[WC] ScPo [P63/mmc] (remark: doubtful): average vF = 2.247 10⁵ m/s
[DFT (r2SCAN)] CaAlPO [Pmc21]: avg. Bader vol. (Ca) = 14.0 Å3, avg. Bader vol. (Al) = 4.9 Å3, avg. Bader vol. (P) = 39.8 Å3, avg. Bader vol. (O) = 17.4 Å3
[DFT (r2SCAN)] Hf3ZrS8 [Pmmm]: E_f = -1.46 eV/atom
[r²SCAN+rVV10] cubic InP(100) on tetragonal CdSnAs2(100), coincidence cell 3: work of separation = 1.82 J/m^2, minimum film–substrate interatomic distance = 2.56 Å
[hybrid DFT (HSE06)] MgZnGeSe4 [I-4]: calculated Eg = 2.45 eV
[DFT (r2SCAN)] Ti8ON7 [Fm-3m]: C11 = 579 GPa, C12 = 137 GPa, C44 = 166 GPa
[DFT (r2SCAN)] Ti5PtZn2 [I4/mmm]: spectral width of the indefinite-permittivity range = 0.00 eV, average interband ε₂ between 800 and 2500 nm = 49
[DFT (r2SCAN)] (211) Sn3Ge surface [P-4m2]: surface energy σ = 0.73 J/m^2
[DFT (r2SCAN)] LaYIrGe2 [C2/m]: average interband ε₂ between 800 and 2500 nm = 26
[SevenNet-l3i5+D3(BJ) (machine-learned potential)] Rb2MgCdF6 [Fm-3m], +1% biaxial strain in the (001) plane: volume per atom = 15.8 Å³ per atom
[DFT (r2SCAN)] Li4MgGe [P-3m1], (10-11) surface: vacuum work function = 2.89 eV
[rVV10] 2H-TaSe2 [P63/mmc], uniaxially strained by +1.6% along [1-100], zero transverse strain: lowest optical phonon frequency at Γ (imaginary shown as negative) = 15.05 cm-1
[r²SCAN+rVV10] Ca3Al2Sb4 [C2/c]: distance to the convex hull = 18 meV/atom, cohesive energy per atom = 3.64 eV/atom, ρ = 4.16 g cm⁻³, formation enthalpy with spin-orbit coupling = -0.827 eV/atom
[DFT (r2SCAN)] Ca3Pd4Ge4 [Immm]: spectral width of the indefinite-permittivity range = 0.00 eV, average interband ε₂ between 800 and 2500 nm = 34
[r²SCAN+rVV10 with HSE06 band edges] cubic TaN(100) contact to tetragonal TlInTe2(211) (remark: this method failed a lab check: a barrier's change between two metals on one substrate): electron Schottky barrier = 0.0548 eV, hole Schottky barrier = 0.858 eV
[r²SCAN with HSE06 band edges] NaBa3TaO6 [R-3c], Mg_Na center, growth conditions giving the lowest defect formation energy (remark: further charges may be stable): formation energy with the Fermi level at midgap = -0.68 eV